First-principles data

With WC, we obtain for Al1 As4 Ga2 Tl1 [I-42m] a unit-cell volume (Z = 2) of 392.7 Å³ and a volume per atom of 24.54 Å³. Calculations on C₂₄H₃₂Lu₂O₂₂ [P-1] with r²SCAN+rVV10 yield a conventional cell volume (Z = 1) of 741.6 Å³. With r2SCAN, we obtain for Cs2 H6 Si1 [Fm-3m] a unit cell volume (36 atoms) of 619.1 Å³ and a volume per atom of 17.20 Å³. With AM05, we obtain for Ti2AgAl3 [P3m1] a cell volume V (6 atoms) of 98.34 Å³.